{"formula": "rutile SnO2", "case": "N–vacancy complex (N_O–v_O)", "xc": "r²SCAN", "remark": "N_O–v_O(+6) may not be converged; the host may rearrange around N_O–v_O(+6); N_O(+4) may not be converged; the host may rearrange around N_O(+4)", "E_b (energy released on pairing) for (N_O–v_O)^{••••••} formed from N_O^{••••} + v_O^{••} [eV]": -1.99}
{"formula": "Zr2Ta4C5Si", "sg": "Pm", "xc": "AM05", "density of states within about 0.4 eV of the Fermi energy [states/eV per atom]": 0.313}
{"formula": "Cr3Au5", "sg": "Cmmm", "case": "at 4 GPa", "xc": "r²SCAN", "remark": "not the ground state", "density of states within about 0.2 eV of the Fermi energy [states/eV per atom]": 0.468, "spin polarization near the Fermi level [%]": 32.25, "maximum local spin moment [μB]": 3.900}
{"formula": "Mg2BaSb2", "sg": "P-3m1", "case": "Te substituting for Sb", "xc": "HSE", "transition level ε(0/+1) measured from the VBM [eV]": 1.34, "transition level ε(0/+1) measured down from the CBM [eV]": 0.02}
{"formula": "Ba0.5Sr0.5HfO3/Y0.5Bi0.5Sc0.25Lu0.75O3 on Y0.5Bi0.5Sc0.25Lu0.75O3(001)", "xc": "a dielectric-dependent hybrid+SOC", "VBO (Ba0.5Sr0.5HfO3 − Y0.5Bi0.5Sc0.25Lu0.75O3) [eV]": -1.545, "calculated band gap E_g of Ba0.5Sr0.5HfO3 [eV]": 6.009, "calculated band gap E_g of Y0.5Bi0.5Sc0.25Lu0.75O3 [eV]": 4.147}
{"formula": "Cu3Ni2Y", "sg": "P6/mmm", "xc": "r²SCAN", "EFG V_zz (Y) [×10²¹ V/m²]": 8.57, "EFG asymmetry parameter η at the Y site": 0.00, "EFG V_zz (Ni) [×10²¹ V/m²]": -0.78, "EFG asymmetry parameter η at the Ni site": 0.00, "Ni NQCC (absolute value) [MHz]": 3.05, "highest ν_NQR(Ni) [MHz]": 1.52}
{"formula": "Y6SiAs2S3", "sg": "C2/m", "xc": "r²SCAN", "average Bader volume per Y atom [Å3]": 15.6, "average Bader volume per Si atom [Å3]": 32.8, "average Bader volume per As atom [Å3]": 32.3, "average Bader volume per S atom [Å3]": 28.9}
{"formula": "Ba2ZnBi2", "sg": "Ibam", "xc": "r2SCAN+rVV10", "magnetic moment [Bohr magnetons per atom]": 0.00}
{"formula": "CrAgO3F", "sg": "C2/m", "case": "2D sheet, 2-layer", "xc": "r2SCAN+D3(BJ)", "cleaving energy [J m-2]": 0.58}
{"formula": "Sn9TiO20", "sg": "C2/m", "xc": "r²SCAN", "E_f [eV/atom]": -2.00}
{"formula": "ZB InAs", "case": "Cd substituting for In, at the chemical potential limit most favorable to the defect", "xc": "r2SCAN+rVV10 with HSE06 band edges", "formation energy E_f of the defect with charge 0 for a Fermi level at the top of the valence band [eV]": 0.72, "formation energy E_f of the defect with charge -1 for a Fermi level at the top of the valence band [eV]": 0.74}
{"formula": "Mn5SbAs4", "sg": "Immm", "xc": "GGA-PBEsol", "V/N [A^3/atom]": 16.9}
{"formula": "ZrRh3(110) [Pm-3m]/TiRe(110) [Pm-3m] interface", "xc": "r2SCAN+rVV10", "work of interfacial separation [J m-2]": 5.11, "shortest distance across the interface [Å]": 2.40, "ΔΦ (ZrRh3 relative to TiRe) [eV]": -0.32}
{"formula": "Rh3TlCs2F12", "sg": "R-3m", "xc": "r²SCAN", "energy above the hull (EAH) [meV per atom]": 0.0, "E_coh [eV/atom]": 3.84, "theoretical density [g/cm3]": 5.41, "heat of formation with spin-orbit effects included [eV/atom]": -2.144}
{"formula": "Ba4GeP4", "sg": "P42/nmc", "xc": "r2SCAN+rVV10", "energy above the hull (EAH) [meV per atom]": 31, "E_coh [eV/atom]": 4.14, "theoretical density [g/cm3]": 4.41}
{"formula": "ZrLi2Se2S", "sg": "Immm", "xc": "r²SCAN", "hole effective mass along [100] [mₑ]": 0.17, "hole effective mass along b [mₑ]": 0.82, "c-axis hole effective mass [mₑ]": 1.1}
{"formula": "Nb4SrO6", "sg": "P4/mmm", "case": "600 K", "xc": "r²SCAN", "remark": "metallic, and in good metals electrons carry most of the heat; by r2SCAN, their part is 19 W/(m K) at 300 K; the lattice part leaves out scattering by electrons, so may be too high", "κ_L,a [W/mK]": 3.8, "lattice thermal conductivity along the b axis [W/mK]": 3.8, "c-axis lattice thermal conductivity [W/mK]": 1.0}
{"formula": "Pd4NiMn3", "sg": "Fmmm", "xc": "r²SCAN", "largest sphere-integrated spin magnetic moment [μB]": 4.13}
{"formula": "Mg4CdS5", "sg": "I-4m2", "case": "electrons", "xc": "HSE06+SOC", "S at carrier concentration 1e+18 cm⁻³ and T = 300 K [uV/K]": -326, "S at carrier concentration 1e+19 cm⁻³ and T = 300 K [uV/K]": -146, "S at carrier concentration 1e+20 cm⁻³ and T = 300 K [uV/K]": -38}
{"formula": "La6Co2Ru", "sg": "C2/m", "xc": "r²SCAN", "unscreened free-carrier plasma energy ħω_p [eV]": 2.33, "minimum unscreened plasma energy over polarizations [eV]": 2.07, "lowest plasmon frequency [eV]": 10.83, "solar absorptance at zero transmittance [%]": 42, "daylight transmittance of a 10 nm film [%]": 18, "spectral width of the indefinite-permittivity range [eV]": 0.00}
{"formula": "Bi2PtSe", "sg": "R-3m", "xc": "r2SCAN+rVV10", "4p orbital population per Se atom (occupied states)": 4.4, "Se 4p-band center vs. E_F (occupied states) [eV]": -2.98}
{"formula": "AgAlTi2", "sg": "P4/mmm", "xc": "N12", "softest optical mode frequency at q = 0 (negative if unstable) [cm⁻¹]": 158.8}
{"formula": "NiPd5As4", "sg": "C2/m", "xc": "r²SCAN", "volume-specific absorption cross-section σ_abs/V of a small sphere in H₂O (400–700 nm) [μm²/μm³]": 20, "volume-specific absorption cross-section σ_abs/V of a small sphere in H₂O (700–1350 nm) [μm²/μm³]": 4.1}
{"formula": "GaIn3O6", "sg": "R-3", "case": "Mg substituting for Ga, site at 0 0 0, multiplicity 3, Wyckoff letter a", "xc": "r2SCAN with HSE06 band edges", "full width at half maximum of the emission band at room temperature for electron capture at charge 0 [eV]": 0.54}
{"formula": "CoZn2Cs3F9", "sg": "R-3m", "xc": "r2SCAN+U", "V/N [A^3/atom]": 16.5}
{"formula": "CsLiBaP2O7", "sg": "P21/c", "xc": "r²SCAN", "EFG V_zz (Cs) [×10²¹ V/m²]": 4.33, "EFG asymmetry parameter η at the Cs site": 0.37, "Cs NQCC (absolute value) [MHz]": 0.359, "highest ν_NQR(Cs) [MHz]": 0.076, "EFG V_zz (Li) [×10²¹ V/m²]": 0.065, "EFG asymmetry parameter η at the Li site": 0.75}
{"formula": "Al4InSbP4", "sg": "Cm", "xc": "HSE", "empirically predicted hardness H_V [GPa]": 6.537, "polycrystalline longitudinal sound velocity [km/s]": 6.334, "transverse elastic wave velocity in the polycrystal [km/s]": 3.580, "Debye temperature derived from elastic moduli [K]": 416.7}
{"formula": "PdSmKO3", "sg": "C2/m", "xc": "r²SCAN", "elastic shear modulus [GPa]": 47.8, "elastic modulus [GPa]": 121, "Poisson's ratio": 0.26, "theoretical density [g/cm3]": 6.23, "bulk modulus −V(∂P/∂V) [GPa]": 72.3, "Ranganathan–Ostoja-Starzewski anisotropy index": 2.1}
{"formula": "Sc4Ru3Ge", "sg": "R-3m", "xc": "r²SCAN", "mean Bader effective charge Q_B of Sc [e]": 1.49, "mean Bader effective charge Q_B of Ru [e]": -1.54, "mean Bader effective charge Q_B of Ge [e]": -1.34}
{"formula": "BiSbF8", "sg": "P21/m", "case": "free holes", "xc": "HSE06+SOC", "S at carrier concentration 1e+18 cm⁻³ and T = 600 K [uV/K]": 766, "S at carrier concentration 1e+19 cm⁻³ and T = 600 K [uV/K]": 568, "S at carrier concentration 1e+20 cm⁻³ and T = 600 K [uV/K]": 370, "S at carrier concentration 1e+21 cm⁻³ and T = 600 K [uV/K]": 173}
{"formula": "melt-quenched amorphous Ti0.38Ba0.31Nb0.31O1.85", "xc": "r2SCAN+rVV10", "remark": "a learned potential made the glass", "mean Born charge of Ba [e]": 2.91, "mean Born charge of Nb [e]": 5.32, "mean Born charge of O [e]": -2.32, "mean Born charge of Ti [e]": 4.47}
{"formula": "Al2Co3Mg", "sg": "P4/mmm", "xc": "r²SCAN", "V/N [A^3/atom]": 11.9}